Li2CrF4 (space group C2/m) / HSE06 / unit cell volume 160.8 Å³ / number of formula units Z 2 / volume per atom 11.49 Å³
Ca2PrAs2Br (space group No. 164) / r2SCAN+rVV10 / unit cell volume (6 atoms) 167.4 Å³
AlB2-type magnesium diboride (space group No. 191) / GGA-PBE / unit cell volume 28.83 Å³ / number of atoms in the cell 3
Ge3Sn3Si2 (space group No. 8) / MACE-MPA-0 (machine-learned potential) / unit cell volume 423.5 Å³ / number of formula units Z 2
Zn2Ni3O8 (space group No. 186) / r2SCAN+U+rVV10 / unit cell volume (Z = 2) 249.1 Å³
SnSiGe2 (space group P3m1) / HSE06 / unit cell volume 298.9 Å³ / number of atoms in the cell 12
TaRuCoPt (space group No. 99) / PET-OMat-S (machine-learned potential) / unit cell volume 58.66 Å³ / number of formula units Z 1 / volume per atom 14.66 Å³
NaBaHgAs (space group No. 216) / r2SCAN+rVV10 / unit cell volume (Z = 4) 457.1 Å³
CaF2-type nickel disilicide / GFN1-xTB (tight binding) / unit cell volume (12 atoms) 179.6 Å³ / volume per atom 14.97 Å³
Sc2AlIn3Se6 (space group No. 8) / MACE-MPA-0 (machine-learned potential) / unit cell volume 609.1 Å³ / number of atoms in the cell 24
Sc2GeSe (space group No. 63) / PET-MAD-S 1.6 (machine-learned potential) / unit cell volume 315.9 Å³ / number of formula units Z 4 / volume per atom 19.74 Å³
Mg3ZnCl8 (space group C2) / r²SCAN (remark: doubtful: it relaxed to a cell whose proportions differ from the given one's by over 8%) / unit cell volume 674.8 Å³ / number of formula units Z 2
Ca2LaAgSe4 (space group No. 10) / r2SCAN+rVV10 / unit cell volume (8 atoms) 208.8 Å³
NaLi2Fe3O6 (space group No. 12) / HSE06 / unit cell volume (Z = 2) 232.0 Å³
AlNbO4 (aluminum niobate) (space group No. 30) / vdW-DF-cx / unit cell volume (12 atoms) 121.4 Å³ / volume per atom 10.11 Å³
Cu4CdZnSn2S8 (space group P-42m) / r²SCAN / unit cell volume 328.2 Å³ / number of formula units Z 1 / volume per atom 20.51 Å³
Al3VO6 (space group No. 13) / r2SCAN+U / unit cell volume 356.8 Å³ / number of formula units Z 4
chalcopyrite magnesium silicon phosphide / GGA-PBEsol / unit cell volume 331.4 Å³ / number of atoms in the cell 16
fluorite-type tin dioxide / GGA-PBEsol / unit cell volume 131.4 Å³ / number of atoms in the cell 12 / volume per atom 10.95 Å³
WSiC2 (space group No. 186) / PET-OMat-S (machine-learned potential) / unit cell volume (8 atoms) 93.75 Å³
corundum-type Mg4Ta2O9 (space group No. 165) / BEEF-vdW / unit cell volume (Z = 2) 336.0 Å³
KAgReBr3Cl3 (space group No. 1) / GGA-PBEsol / unit cell volume (Z = 1) 266.8 Å³
MgYGaSn (space group Pmmm) / GGA-PBEsol / unit cell volume (Z = 1) 87.12 Å³
TaVMo2S6Se2 (space group Pm) / r2SCAN+D3(BJ) / unit cell volume (12 atoms) 225.5 Å³ / volume per atom 18.79 Å³
MgGeZn2O4 (space group No. 111) / SevenNet-0 (machine-learned potential) / unit cell volume 107.9 Å³ / number of atoms in the cell 8
Ti10NiAl4Sb (space group I422) / GGA-PBE / unit cell volume (Z = 2) 538.6 Å³
β-brass (CuZn) / PBE+D3 / unit cell volume 24.85 Å³ / number of atoms in the cell 2
KTi3Cl6 (space group No. 162) / r2SCAN+rVV10 / unit cell volume 243.8 Å³ / number of formula units Z 1
La2Rh3Zn (space group No. 166) / PET-MAD-S 1.6 (machine-learned potential) / unit cell volume (hexagonal axes, 18 atoms) 340.4 Å³ / volume per atom 18.91 Å³
Ca5MgGe2O2 (space group No. 44) / LDA / unit cell volume 382.9 Å³ / number of atoms in the cell 20
Nb3Cu2Al (space group No. 123) / LDA / unit cell volume 88.20 Å³ / number of atoms in the cell 6 / volume per atom 14.70 Å³
Pd2Ga3 (space group No. 164) / r²SCAN / unit cell volume 81.10 Å³ / number of atoms in the cell 5